DFT results

Crystal & Space group & Case & Theory & Result \\
\hline
Ti$_3$Cr$_8$Al & R3m, No. 160 & - & r²SCAN & energy above hull (E$_{hull}$) 202 meV/atom; cohesive energy 3.69 eV/atom; electronic density of states at the Fermi level N(E$_F$) 0.74 per eV per atom; bare electronic specific heat coefficient γ 20.8 mJ/(mol K²); D$_{calc}$ 6.21 g cm⁻³ \\
Ti$_2$CO & R3m, No. 160 & - & r²SCAN & energy above hull (E$_{hull}$) 54 meV/atom; cohesive energy 6.86 eV/atom; electronic density of states at the Fermi level N(E$_F$) 0.18 per eV per atom; bare electronic specific heat coefficient γ 1.72 mJ/(mol K²); D$_{calc}$ 5.12 g cm⁻³ \\
MoFeAl & I4mm, No. 107 & - & r²SCAN & energy above hull (E$_{hull}$) 128 meV/atom; cohesive energy 4.75 eV/atom; electronic density of states at the Fermi level N(E$_F$) 0.45 per eV per atom; bare electronic specific heat coefficient γ 3.15 mJ/(mol K²); D$_{calc}$ 7.35 g cm⁻³ \\
NiAl in which copper replaces 3 of 10 nickel atoms & - & - & r²SCAN & relative formation volume ΔV$_f$/V$_{elements}$ -9.78 %; formation enthalpy -0.5578 eV/atom; energy above the convex hull of competing phases 0.0086 eV/atom \\
Sc$_3$Ir$_2$Ga$_3$ & P-62m, No. 189 & - & r²SCAN & energy above hull (E$_{hull}$) 156 meV/atom; cohesive energy 5.12 eV/atom; electronic density of states at the Fermi level N(E$_F$) 0.47 per eV per atom; bare electronic specific heat coefficient γ 8.88 mJ/(mol K²); D$_{calc}$ 8.48 g cm⁻³; energy of formation including the spin-orbit interaction -0.753 eV/atom \\
Ni$_3$Ga$_2$Se$_2$ & R-3m, No. 166 & - & PBEsol+DMFT & electronic heat capacity coefficient 11.872 mJ/(mol K²) \\
BaPdO$_3$ & Pm-3m, No. 221 & - & PBEsol+DMFT & electronic heat capacity coefficient 3.165 mJ/(mol K²) \\
Sc$_3$Co$_2$Si$_3$ & Cmcm, No. 63 & - & r²SCAN & energy above hull (E$_{hull}$) 5 meV/atom; cohesive energy 5.25 eV/atom; electronic density of states at the Fermi level N(E$_F$) 0.40 per eV per atom; bare electronic specific heat coefficient γ 7.44 mJ/(mol K²); D$_{calc}$ 4.49 g cm⁻³ \\
ScMgCu$_4$In$_2$ & P4/mmm, No. 123 & - & r²SCAN & energy above hull (E$_{hull}$) 61 meV/atom; cohesive energy 3.47 eV/atom; electronic density of states at the Fermi level N(E$_F$) 0.28 per eV per atom; bare electronic specific heat coefficient γ 5.28 mJ/(mol K²); D$_{calc}$ 7.21 g cm⁻³ \\
Y$_2$FeAu & P4/mmm, No. 123 & (001) plane strained biaxially by -0.75% & PBEsol+DMFT & electronic heat capacity coefficient 12.832 mJ/(mol K²) \\
Y$_7$Rh$_2$S$_2$ & Imm2, No. 44 & - & r²SCAN & energy above hull (E$_{hull}$) 65 meV/atom; cohesive energy 5.28 eV/atom; electronic density of states at the Fermi level N(E$_F$) 0.56 per eV per atom; bare electronic specific heat coefficient γ 14.5 mJ/(mol K²); D$_{calc}$ 5.59 g cm⁻³ \\
NbCo3 & I4/mmm & - & PBEsol+DMFT & electronic heat capacity coefficient 27.100 mJ/(mol K²) \\
Be$_2$Si$_2$P$_3$As & C2, No. 5 & - & r²SCAN & frequency of the lowest Γ-point optical mode (negative values denote imaginary frequencies) 169.0 cm⁻¹; linear CTE α$_{avg}$ (300 K) 4.498 ppm/K; mode-averaged Grüneisen parameter at room temperature 0.703; heat capacity at constant pressure (300 K) 153.20 J/(mol K); 298.15 K entropy 140.80 J/(mol K) \\
HfCu$_2$Au$_2$ & R-3m, No. 166 & - & r²SCAN & energy above hull (E$_{hull}$) 81 meV/atom; cohesive energy 4.49 eV/atom; electronic density of states at the Fermi level N(E$_F$) 0.45 per eV per atom; bare electronic specific heat coefficient γ 5.35 mJ/(mol K²); D$_{calc}$ 15.01 g cm⁻³; energy of formation including the spin-orbit interaction -0.314 eV/atom \\
Ti$_4$MnPd & P4/mmm, No. 123 & - & r²SCAN & energy above hull (E$_{hull}$) 45 meV/atom; cohesive energy 4.57 eV/atom; electronic density of states at the Fermi level N(E$_F$) 1.07 per eV per atom; bare electronic specific heat coefficient γ 15.18 mJ/(mol K²); D$_{calc}$ 6.25 g cm⁻³ \\
SrCa$_3$Au & P2$_1$/m, No. 11 & - & r²SCAN & energy above hull (E$_{hull}$) 50 meV/atom; cohesive energy 2.65 eV/atom; electronic density of states at the Fermi level N(E$_F$) 0.76 per eV per atom; bare electronic specific heat coefficient γ 9.00 mJ/(mol K²); D$_{calc}$ 3.46 g cm⁻³; energy of formation including the spin-orbit interaction -0.362 eV/atom \\